[PBE+D3(BJ)] WReSe4 [P-6m2]: volume of the unit cell (Z = 1) = 116.9 Å³